CuGeTe [Pmn21] by optPBE-vdW => volume 22.2 Å³/atom
Li$_5$HF$_4$ [C2/m] by DFT (PBEsol) => volume 8.1 Å³/atom